[r²SCAN+U+rVV10] O1-CoO2 in P-3m1: n-type DOS effective mass = 9.1 m₀, effective density of states at the conduction band edge at 300 K = 6.9e+20 per cm³, energy separation to the next conduction band of the same spin = 0.84 eV, hole effective mass m_h* = 1.6 m₀, m_h* (DOS) = 3.8 m₀, effective density of states for holes at T = 300 K = 1.9e+20 per cm³
[DFT (r2SCAN)] NdHo3S6 in P21/m, at 300 K: κ_L = 3.5 W/m-K, lattice thermal conductivity without isotope scattering = 3.5 W/m-K, phonon thermal conductivity κ_ph in grains of size 100 nm = 2.3 W/m-K, thermal diffusivity α (lattice only) = 2.1 mm²/s, volumetric specific heat at constant volume = 1.64 MJ/(m³ K), anharmonic phonon linewidth as a percentage of phonon frequency (weighted by heat capacity) = 1.8